* YSc12Zr5 (C2/m): r2SCAN electrons outside the atoms per formula unit 0.15